r²SCAN run on ordered Ba0.5Ca0.5MgGe [P-3m1] finished: reflectivity at 450 nm = 47 %, reflectivity at 550 nm = 47 %, reflectivity at 633 nm = 49 %, reflectivity at 650 nm = 48 %
rev-vdW-DF2 run on ScGe2BiTe5 [R3m] finished: density of states N(E) averaged over approximately E_F ± 0.2 eV = 0.141 states/eV per atom